Calculated properties

Task: estimate the r2SCAN result for Ti3SnO in Pm-3m.
Answer: mean Bader charge (Ti) 1.10 e, mean Bader charge (Sn) -1.75 e and mean Bader charge (O) -1.55 e

Q: What does r2SCAN+U+rVV10 give for KPbCoCl5 (potassium lead cobalt chloride) in #15?
A: The mean Bader charge (K) is 0.88 e, the mean Bader charge (Pb) is 1.35 e, the mean Bader charge (Co) is 1.24 e and the mean Bader charge (Cl) is -0.69 e.